Task: estimate the PET-MAD-S 1.6 (machine-learned potential) result for Tl$_3$PoF (Pm$\bar{3}$m, no. 221).
Answer: unit cell volume 153.7 Å³ and number of atoms in the cell 5

Q: What does DFT-PBEsol give for ordered CdSn$_{0.5}$Ge$_{0.5}$As$_2$ (C2, no. 5)?
A: The unit cell volume is 424.6 Å³ and the number of atoms in the cell is 16.

Task: estimate the r2SCAN+D3(BJ) result for ordered ZrS$_{0.2}$SeTe$_{0.8}$ (P3m1, no. 156).
Answer: volume of the unit cell 408.6 Å³, number of atoms in the cell 15 and volume per atom 27.24 Å³

Q: What does DFT (r2SCAN) give for Ba$_2$MgSn$_6$ (P$\bar{3}$m1, no. 164)?
A: The cell volume V (Z = 1) is 273.4 Å³.

Task: estimate the DFT-PBE result for PtIrGeSi (Pm, no. 6).
Answer: conventional cell volume (8 atoms) 126.2 Å³

Task: estimate the r2SCAN+rVV10 result for CaSc$_2$O$_4$ (calcium scandium oxide) (Pnma, no. 62).
Answer: cell volume (Z = 4) 325.9 Å³ and volume per atom 11.64 Å³

Q: What does DFT-PBEsol give for Mn$_2$GeSe$_4$ (Cmmm, no. 65) (remark: not the ground state)?
A: The unit cell volume is 279.7 Å³ and the number of formula units Z is 2.

Q: What does DFT (r2SCAN) give for Ba2SnMo2N4 (P-1)?
A: The volume of the conventional unit cell is 848.2 Å³ and the number of atoms in the cell is 36.

Task: estimate the DFT-PBEsol result for TiSnO$_4$ (I$\bar{4}$m2, no. 119).
Answer: volume of the unit cell (12 atoms) 152.3 Å³

Q: What does hybrid DFT (HSE06) give for Ta5Pb (Cmmm)?
A: The unit-cell volume is 225.2 Å³ and the number of formula units Z is 2.

Q: What does PET-OMat-S (machine-learned potential) give for KPtS$_6$I (P$\bar{3}$1m, no. 162)?
A: The unit cell volume (18 atoms) is 518.9 Å³.

Task: estimate the DFT (r2SCAN) result for CeGe₂O₆ (C2/c, No. 15).
Answer: conventional cell volume (36 atoms) 556.6 Å³

Q: What does SOGGA give for TiAl3-type Pd3In (I4/mmm)?
A: The conventional cell volume is 123.8 Å³ and the number of formula units Z is 2.

Q: What does MACE-MPA-0 (machine-learned potential) give for La$_3$Si$_2$N$_3$O$_4$ (Immm, no. 71)?
A: The unit cell volume (Z = 2) is 290.4 Å³.

Task: estimate the DFT (r2SCAN) result for NdNiRuAs$_2$ (P4/nmm, no. 129).
Answer: unit cell volume (10 atoms) 171.2 Å³

Q: What does r2SCAN+SOC give for Nb$_3$Mo$_2$Rh (P4/mmm, no. 123)?
A: The cell volume V is 98.88 Å³ and the number of formula units Z is 1.